DFT results

HfTiGe₂O₈ in Cmmm / PET-MAD-S 1.6 (machine-learned potential) / unit cell volume: 249.5 Å³ / number of formula units Z: 2
zincblende GaN / Stillinger-Weber (force field) / unit cell volume: 91.87 Å³ / number of formula units Z: 4 / volume per atom: 11.48 Å³